DFT results

compound & space group & method & result \\
\hline
BaSeF6 & R-3m & r2SCAN & energy above the hull (EAH) 139 meV per atom; cohesive energy 3.81 eV atom⁻¹; density ρ 4.43 g/cm³ \\
silver thioarsenite (11$\bar{2}$0) on CaMg$_{2}$As$_{2}$(10$\bar{1}$1) & - & r²SCAN+rVV10 with HSE06 band edges & E$_{v}$(Ag$_{3}$AsS$_{3}$) - E$_{v}$(CaMg$_{2}$As$_{2}$) -0.0657 eV; E$_{c}$(Ag$_{3}$AsS$_{3}$) - E$_{c}$(CaMg$_{2}$As$_{2}$) -0.132 eV \\